Computed values

| crystal | space group | method | result |
|---|---|---|---|
| HfZrInC | R3m | r2SCAN | volume 18.0 Å³/atom |
| Pb5AgCl12 | C2/m, No. 12 | r2SCAN+rVV10 shifted to the HSE06 gap | refractive index at long wavelengths 2.07; electronic permittivity 4.28; refractive index at 589 nm 2.11; birefringence at long wavelengths 0.170; birefringence at 589 nm 0.284; onset of direct absorption at 1 per μm 1.51 eV |